r2SCAN+rVV10 gives Rb3La3PuSe8 in No. 166 a unit-cell volume (hexagonal axes) of 1583 Å³ and a number of formula units Z of 3.
r2SCAN predicts that Bi4O3(BO3)2 in No. 14 has a unit-cell volume (Z = 4) of 819.0 Å³.